{"compound": "LiAgCl2", "space_group": "P-4m2", "method": "r2SCAN", "convex hull distance ΔE_hull [meV/atom]": 29, "E_coh per atom [eV per atom]": 3.09, "ρ [g cm⁻³]": 3.30}
{"compound": "AlAsO4", "space_group": "Cmcm", "method": "r2SCAN", "electron band mass [m_e]": 0.41}
{"compound": "Si3As4", "space_group": "P-43m", "system": "treated as non-magnetic", "method": "r2SCAN", "ρ [g cm⁻³]": 4.22, "E_coh per atom [eV per atom]": 3.69}
{"compound": "Ba5Zr2P3", "space_group": "P3m1", "method": "r2SCAN", "remark": "the magnetic order is undecided", "magnetic moment per atom [μB/atom]": 0.22}